Computed values

Within r²SCAN, VP4 on In2AsP(001) is found to have an interface energy per unit area of 0.98 J m-2.
HfB2 on AlGaN2(0001) was studied in r²SCAN, where its interface energy per unit area equals 0.09 J m-2.
Within r²SCAN, the PtCoO$_{2}$/β-Ga$_{2}$O$_{3}$ (100) contact is found to have an interface energy per unit area of 0.42 J m-2.
Within r²SCAN, Zr3Au on InAlP2(001) is found to have an interface energy per unit area of -0.60 J m-2.
the VCoSi/In$_{2}$AsP (110) contact was studied in r²SCAN, where its interface energy per unit area equals 1.49 J m-2.
the V$_{3}$Si/Si (110) contact, with Te segregated at the interface was studied in r²SCAN, where its interface energy per unit area equals 0.82 J m-2.
the ScGa/ZnO (0001) contact was studied in r²SCAN, where its interface energy per unit area equals -5.42 J m-2.
TaSn2 on Ge(001) was studied in r²SCAN, where its interface energy per unit area equals 0.80 J m-2.
Within r²SCAN, the TaC/Ge (110) contact is found to have an interface energy per unit area of 1.49 J m-2.
Within r²SCAN, Ag on 4H-SiC(000-1) is found to have an interface energy per unit area of 2.12 J m-2.
Within r²SCAN, the ErPt$_{3}$/GaSb (001) contact is found to have an interface energy per unit area of 0.34 J m-2.
the Hf/diamond (110) contact was studied in r²SCAN, where its interface energy per unit area equals 2.01 J m-2.
the Cd/AlGaSb$_{2}$ (110) contact was studied in r²SCAN, where its interface energy per unit area equals 0.47 J m-2.
TaRu on AlGaN2(000-1) was studied in r²SCAN, where its interface energy per unit area equals 0.79 J m-2.
Hf2Cu on GaSb(001) was studied in r²SCAN, where its interface energy per unit area equals 0.23 J m-2.
Within r²SCAN, the PdSb$_{2}$/Si (110) contact is found to have an interface energy per unit area of 0.67 J m-2.